First-principles data

Compound, Space group, Case, Theory, Remark, Result
CaCoSi, P4/nmm, -, r2SCAN+rVV10, -, compression modulus 47 GPa
FGeO₃P, P2₁/c, -, r2SCAN+rVV10, without LO-TO splitting, highest phonon wavenumber at q = 0 (without LO–TO splitting) 1205 cm^-1
InSbO4, P21/c, "O vacancy, site 4e at 0.17 0.17 0.37", r2SCAN with HSE06 band edges, further charges may be stable, ε(1+/2+) − E_v 1.97 eV; E_c − ε(1+/2+) 0.77 eV; ε(0/1+) − E_v 2.00 eV; E_c − ε(0/1+) 0.74 eV
hexagonal Sc₂O₂S(0001) deposited on hexagonal MoTe₂(0001), -, -, r2SCAN+rVV10, -, work of interfacial separation 0.457 J/m2; shortest film–substrate distance 3.38 Å; interface dipole potential step ΔV 0.311 eV
Y2Pt3CuAl4, P-4m2, -, DFT (r2SCAN), -, DOS at the Fermi level (SOC included) 0.58 per eV per atom; binding energy per atom relative to free atoms (SOC included) 5.21 eV atom⁻¹
Ag₅BaMg₇, Imm2, -, DFT (r2SCAN), -, plasma frequency 4.37 eV; RMS Fermi velocity 5.88 ×10⁵ m/s; bulk resistivity × electron mean free path 16.8 ×10⁻¹⁶ Ω m²; plasma frequency along the direction where it is lowest 4.28 eV; maximum plasma frequency 4.46 eV; resistivity–mean free path product along the best axis 15.9 ×10⁻¹⁶ Ω m²
Al₂La₄O₉, P2₁/c, "Al-on-La antisite defect, Wyckoff 4e, x = 0.47, y = 0.58, z = 0.19", r2SCAN with HSE06 band edges, further charges may be stable, ε(1-/0) − E_v 5.36 eV; E_c − ε(1-/0) 0.36 eV; ε(2-/1-) − E_v 5.56 eV; E_c − ε(2-/1-) 0.16 eV
Br₄F₂K₂Nb, C2/m, -, r2SCAN+rVV10, -, effective hole mass along a direction tilted 2° from the normal to the a–b plane 11 m_e; hole effective mass along the b axis 11 m_e
Cd₃Se₄Zn, P4̄3m, n-type conduction, HSE06 with spin–orbit coupling, -, Seebeck coefficient S at T = 300 K and doping concentration 1e+18 cm⁻³ -224 uV/K; Seebeck coefficient S at T = 300 K and doping concentration 1e+19 cm⁻³ -77 uV/K
Al₁₈Mg₃Ti₂, Fd3̄m, -, DFT (r2SCAN), -, reflectivity (450 nm) 71 %; reflectivity (550 nm) 69 %; reflectivity (633 nm) 68 %; reflectivity (650 nm) 70 %
CuO₅TiZr, P2₁2₁2₁, T = 300 K, DFT (r2SCAN), -, frequency at which the normalised accumulated lattice thermal conductivity for 100 nm crystallites reaches 50% 77 cm^-1; frequency at which the normalised accumulated lattice thermal conductivity for 100 nm crystallites reaches 90% 323 cm^-1
As₁₄Sr₃, P2₁/c, -, r2SCAN+rVV10, -, E_hull 24 meV atom⁻¹; atomization energy per atom 3.37 eV atom⁻¹; mass per unit volume 4.92 g/cm³
trigonal SnSe₂(0001)/cubic GaP(111)B heterointerface, -, -, r2SCAN+rVV10 with HSE06 band edges, -, VBM of SnSe₂ relative to GaP -0.115 eV; CBM of SnSe₂ relative to GaP -1.06 eV
GePdSi, I4mm, -, optB88-vdW, -, V/N 17.2 Å³ per atom
ZrNiSi, Pnma, "neutral P interstitial, 24-atom cell, from the pure elements", SevenNet-0 (machine-learned potential), -, defect formation enthalpy ΔH_f 0.61 eV
wurtzite AlN, -, Ru replacing Al, hybrid DFT (HSE06), -, zero-phonon energy for electron capture at a centre of charge +1 2.86 eV; relaxation energy for electron capture in charge state +1 0.76 eV; avg. phonon energy (e⁻ capture at q = +1) 90 meV; lower limit on the Huang–Rhys factor for electron capture by a center of charge +1 8.5; classical nonradiative multiphonon (NMP) barrier for electron capture in charge state +1 1.43 eV; PL peak position for radiative electron capture by the +1 charge state 2.09 eV